Calculated properties

La3ZnCl3 (Pm-3m, cubic) | r2SCAN+rVV10 | conventional cell volume (7 atoms) 208.1 Å³
BaMgAg2Au3 (C2, monoclinic) | DFT-r2SCAN | conventional cell volume (14 atoms) 299.5 Å³ | volume per atom 21.39 Å³
Fe2Ni2Ga (R-3m, rhombohedral) | DFT-PBEsol | conventional cell volume (hexagonal axes) 169.3 Å³ | number of atoms in the cell 15 | volume per atom 11.28 Å³
Pd4Ni4Pt (I4/mmm, tetragonal) | EAM (force field) | conventional cell volume 236.4 Å³ | number of formula units Z 2
CaBi2S4 (C2/m, monoclinic) | DFT-r2SCAN | conventional cell volume 400.2 Å³ | number of formula units Z 2
LiSb3O4Br2 (Amm2, orthorhombic) | r2SCAN+D4 | conventional cell volume 346.4 Å³ | number of atoms in the cell 20
CoNi6Al (P4/mmm, tetragonal) | MACE-MPA-0 (machine-learned potential) | conventional cell volume (Z = 1) 89.16 Å³
TlCaScBr6 (P-31c, trigonal) | r2SCAN+rVV10 | conventional cell volume 612.5 Å³ | number of formula units Z 2 | volume per atom 34.03 Å³
La2AlSi (Amm2, orthorhombic) | MS0 | conventional cell volume (8 atoms) 218.7 Å³
AlWCP (P3m1, trigonal) | PET-OMAD-S (machine-learned potential) | conventional cell volume (4 atoms) 61.02 Å³
Co2AgPd (P2/m) | EAM (force field) | conventional cell volume 54.87 Å³ | number of atoms in the cell 4 | volume per atom 13.72 Å³
KAgCO3 (Ibca) | DFT-r2SCAN | conventional cell volume (48 atoms) 688.3 Å³
Lu2GaAlO6 (C2/m, monoclinic) | PBE+D3(BJ) | conventional cell volume 222.6 Å³ | number of formula units Z 2
Ta2CAs (R3m, rhombohedral) | PET-MAD-S 1.6 (machine-learned potential) | conventional cell volume (hexagonal axes, Z = 3) 169.8 Å³
Ge2SiAs3 (C2/m, monoclinic) | r2SCAN+D4 | conventional cell volume 566.4 Å³ | number of atoms in the cell 24
Al5P2As3 (I-4m2, tetragonal) | DFT-HSE06 | conventional cell volume 437.3 Å³ | number of formula units Z 2